First-principles data

We ran HSE06 on Al4PN2Sb [Pm] and found that its cell volume V (Z = 1) is 124.5 Å³.

When SrMg2Ag4 [I4/mmm] is calculated with r2SCAN, the cell volume V is 297.8 Å³ and the number of formula units Z is 2.

We ran r2SCAN on LiSr2NCl2 [P-3m1] and found that its cell volume V (Z = 1) is 127.0 Å³ and its volume per atom is 21.16 Å³.

When AuRh3 [P-6m2] is calculated with PBEsol, the cell volume V is 57.86 Å³ and the number of atoms in the cell is 4.

We ran r2SCAN on Mn2Co3Ga [P-3m1] and found that its cell volume V (12 atoms) is 141.4 Å³.

We ran PBEsol on Ga3SbAs4 [P3m1] and found that its cell volume V is 200.8 Å³ and its number of atoms in the cell is 8.

When Be3B2O6 [P42/mnm] is calculated with PBEsol, the cell volume V (22 atoms) is 152.0 Å³ and the volume per atom is 6.910 Å³.

When CaHfN2 [R-3m] is calculated with r2SCAN, the cell volume V (hexagonal axes, Z = 3) is 155.6 Å³ and the volume per atom is 12.97 Å³.